r2SCAN gives hexagonal Sc2NS [P6_3/mmc] a bulk modulus of 149 GPa.